DFT results

Compound  Symmetry  Case  observed  Method  Remark  Result
ThNi<sub>2</sub>Zn  R-3m  -  -  DFT (r2SCAN)  -  states at the Fermi level per eV per atom of its element (Th 6d) 0.60; states at the Fermi level per eV per atom of its element (Th 5f) 0.21; states at the Fermi level per eV per atom of its element (Ni 3d) 0.29; states at the Fermi level per eV per atom of its element (Zn 3d) 0.014
fcc Cu(111) deposited on trigonal MgO<sub>2</sub>H<sub>2</sub>(0001)  -  -  -  r2SCAN+rVV10  this method failed a lab check: work of separation  work of separation 0.434 J/m²
AuGaTe<sub>2</sub>  P1  -  -  r2SCAN+rVV10  -  volume 30.2 Å³ per atom
MgZnTeSe  R3m  -  -  AMSET without the carriers' screening of phonons (r2SCAN's bands fitted to HSE06's, with spin-orbit coupling)  -  mobility of holes at 600 K by AMSET 28 cm²/(V s); peak power factor with holes at 600 K by AMSET 5.5 μW/(cm K²); Seebeck coefficient with 10¹⁹ holes per cm³ at 600 K by AMSET 321 μV/K; peak figure of merit with holes at 600 K for an assumed lattice 0.28; mobility of holes at 600 K by AMSET along the second-best axis 42 cm²/(V s); rate at which polar phonons scatter holes in the pure crystal at 600 K 133.7 per ps
Tl3La2BiS6  C2/m  -  -  r2SCAN+rVV10  -  bulk modulus 47 GPa
orthorhombic Cu<sub>2</sub>GeSe<sub>3</sub>  -  inner-shell 3d electrons of Ge atoms, reference: germanium, in space group 227  -  DFT (r2SCAN)  -  binding energy from the Fermi level 30.29 eV; binding energy shift 0.93 eV; initial state part of the shift 1.27 eV; screening part of the shift -0.33 eV
La<sub>3</sub>Mg<sub>4</sub>Ge<sub>4</sub>  Immm  -  -  DFT (r2SCAN)  -  states at the Fermi level per eV per atom of its element (La 5d) 0.57; states at the Fermi level per eV per atom of its element (La 4f) 0.053; states at the Fermi level per eV per atom of its element (Ge 4s) 0.022; states at the Fermi level per eV per atom of its element (Ge 4p) 0.095
V4O9(OH)  Aem2  -  -  r2SCAN+U  -  volume 12.3 Å³ per atom
Pt2Mo-type VNi<sub>2</sub>  Immm  -1.6% biaxial strain parallel to (001)  -  MEAM (force field)  doubtful: it relaxed to a cell whose proportions differ from the given one's by over 8%; without LO-TO splitting  highest zone-center phonon frequency 383 cm⁻¹
InSeCl  P2<sub>1</sub>/c  -  -  r2SCAN+rVV10 shifted to the HSE06 gap  -  refractive index at long wavelengths 2.29; electronic permittivity 5.25; refractive index at 589 nm 2.42; birefringence at long wavelengths 0.101; birefringence at 589 nm 0.105; Abbe number 13
Nb<sub>2</sub>WMoC<sub>4</sub>  Cm  -  -  DFT-PBEsol  -  lowest optical phonon at the zone centre (negative if imaginary) 153.7 cm⁻¹; electron-phonon coupling constant λ 0.609; electrons' mean free path at 300 K 3.473 nm
Sc<sub>3</sub>ZrTiN<sub>5</sub>  I4mm  -  -  DFT-PBEsol  -  bulk modulus 240 GPa
RhBi<sub>2</sub>/ZnO(000-1)  -  -  -  DFT (r2SCAN)  -  interface energy 1.27 J/m²
CuAlO<sub>2</sub>  I-42d  -  -  MACE-MPA-0 (machine-learned potential)  -  lowest optical phonon at the zone centre (negative if imaginary) 51.96 cm⁻¹
TlLuSe<sub>2</sub>  R-3m  temp. 300 K  -  r2SCAN+rVV10  -  frequency below which heat is carried (50%) 41 cm-1; frequency below which heat is carried (90%) 145 cm-1
Y2SiO4S  Pbcm  -  Y2SiO4S (phase not stated): density 4.513 g/cm³ (X-ray density)  DFT (r2SCAN)  -  energy above hull 0.0 meV/atom; cohesive energy 6.75 eV/atom; density 4.48 g/cm³
Rb<sub>2</sub>Rh(IO<sub>3</sub>)<sub>6</sub>  R-3  -  -  DFT (r2SCAN)  -  energy above hull 0.0 meV/atom; cohesive energy 3.04 eV/atom; density 5.08 g/cm³; formation energy with spin-orbit coupling -0.596 eV/atom
Ti<sub>3</sub>ON  R3c  -  -  r2SCAN with the coupling to phonons  -  Sommerfeld coefficient γ in r2SCAN, with any correction for spin-orbit coupling 11.21 mJ/(mol K²)
Tb3CuGeSe7  P63  -  -  DFT (r2SCAN)  -  hole mass (in the ab plane) 0.68 m_e; hole mass (along c) 3.4 m_e
amorphous Si45Al25K16P14 oxide  -  -  -  DFT (r2SCAN)  a learned potential made the glass  static dielectric constant 5.14
MgCo<sub>2</sub>Ge  Fm-3m  -  -  DFT (r2SCAN)  -  states at the Fermi level 0.21 per eV per atom
Ba<sub>3</sub>SiS<sub>5</sub>  Pnma  hole-type charge carriers  -  HSE06+SOC  -  highest power factor over relaxation time (300 K) 11 ×10¹⁰ W/(m K² s); highest power factor over relaxation time (600 K) 14 ×10¹⁰ W/(m K² s); highest power factor over relaxation time (900 K) 15 ×10¹⁰ W/(m K² s)
CuBC4N4  P-43m  -1.5% uniaxial strain along [001]  -  DFT-PBEsol  -  energy relative to the unstrained cell 0.155 meV/atom; uniaxial stress, positive in tension -0.210 GPa
Sb(SeO<sub>3</sub>)<sub>2</sub>  R3  121Sb Mössbauer effect  -  r2SCAN+rVV10  -  isomer shift against InSb (Sb) -3.09 mm/s; quadrupole coupling (Sb) 1.49 mm/s; field gradient Vzz (Sb) -3.40 ×10²¹ V/m²; field gradient's asymmetry (Sb) 0.00
C<sub>15</sub>H<sub>14</sub>O<sub>2</sub>S  P-1  -  -  r2SCAN+rVV10  -  mean Bader charge (C) 0.06 e; mean Bader charge (H) 0.09 e; mean Bader charge (O) -1.23 e; mean Bader charge (S) 0.22 e
Cs<sub>3</sub>VCl<sub>6</sub>·4H<sub>2</sub>O  Immm  -  density 2.74 g/cm³ (single crystal)  r2SCAN+U  -  energy above hull 0.0 meV/atom; density 2.70 g/cm³
Sr<sub>8</sub>InBi<sub>5</sub>  I-4  -  -  r2SCAN+rVV10  -  states at the Fermi level per eV per atom of its element (Sr 4d) 0.17; states at the Fermi level per eV per atom of its element (In 5s) 0.004; states at the Fermi level per eV per atom of its element (In 5p) 1.36; states at the Fermi level per eV per atom of its element (Bi 6s) 0.003; states at the Fermi level per eV per atom of its element (Bi 6p) 0.33
ordered Ba<sub>0.25</sub>Ca<sub>0.75</sub>Te  Cmmm  -  -  DFT (r2SCAN)  doubtful  mean electron effective mass 0.38 electron masses
KLiSO4  P31c  -  -  DFT (r2SCAN)  -  elastic constant (C11) 50.7 GPa; elastic constant (C12) 38.3 GPa; elastic constant (C13) 24.4 GPa; elastic constant (C33) 83.1 GPa; elastic constant (C44) 22.4 GPa; elastic constant (C15) 7.0 GPa
MgOs<sub>2</sub>O<sub>6</sub>  P4<sub>2</sub>/mnm  -  -  hybrid DFT (HSE06)  -  volume 10.7 Å³ per atom
MoOsBe  Ima2  -  -  DFT (r2SCAN)  -  density 13.35 g/cm³; energy above competing phases -39 meV/atom; cohesive energy 6.09 eV/atom; states at Fermi level 0.58 per eV per atom
C14H14CoN2O8  P-1  (001) surface, ending in half a plane of O over H, from the bulk band edges  -  r2SCAN+rVV10  -  surface electron affinity 5.29 eV